Computed values

Within HSEsol, famatinite Ga0.75Al0.25As is found to have a volume of 22.3 Å³/atom.

LaFe2C2 (space group Fmmm) was studied in TM, where its volume equals 12.1 Å³/atom.

Within r2SCAN meta-GGA, ordered Cd0.25Hg0.75Se (space group I-42m) is found to have a volume of 29.4 Å³/atom.

Ti2B2C (space group P6_3/mmc) was studied in r2SCAN meta-GGA, where its volume equals 9.2 Å³/atom.